{"formula": "Mg3LuSc2", "sg": "P-3m1", "xc": "LAK", "remark": "doubtful: it includes the strain energy of another functional's geometry", "energy of mixing from MgLu and MgSc in the Pm-3m structure [meV/atom]": 6.650}